Ca vacancy in Ca4P6O19 [P-1] (site 2i at 0.19 0.01 0.63) was studied in r2SCAN with HSE06 band edges (remark: further charges may be stable), where its zero-phonon transition energy for electron capture by the q = -1 defect equals 4.90 eV, its lattice relaxation energy for electron capture by the -1 charge state equals 1.92 eV, its mean phonon energy ħω for electron capture at q = -1 equals 81 meV, its HR factor S, lower limit (e⁻ capture, charge state -1) equals 23.7, its classical electron capture barrier ΔEb (initial charge -1) equals 1.15 eV and its luminescence band maximum for radiative capture of an electron by the defect with charge -1 equals 2.98 eV.
Mg7Pt2Au2 [No. 44] was studied in r²SCAN, where its computed band gap equals 0.00 eV.